DFT-r2SCAN run on NaCmF4 [P3, no. 143] finished: distance to the next valence band of its spin = 0.00 eV, distance to the valence top of the other spin = 0.05 eV